DFT results

Ni4Rh4Ga (I4/mmm) by r²SCAN => resistivity times mean free path along worst axis 9.06 ×10⁻¹⁶ Ω m², spin polarisation of current 41 %
HfTiIr (Imma) by r²SCAN => absorption of a small sphere in water (400 to 700 nm) 12 μm²/μm³, absorption of a small sphere in water (700 to 1350 nm) 4.0 μm²/μm³
Ba4Cd (No. 2) by r²SCAN => volume 54 Å³/atom
BaSn2O3 (No. 15), +1.5% shear strain between [001] and [010] by DD-PBE0 => computed smallest direct gap 2.559 eV